With PBEsol+DMFT at 600 K, paramagnetic, we obtain for FeLi2O3 (space group Cc) (double counting: following, kelvin: 600) a paramagnet's largest lasting local moment along one axis by DMFT of 3.8 μB and a largest instantaneous local moment along one axis by DMFT of 3.95 μB.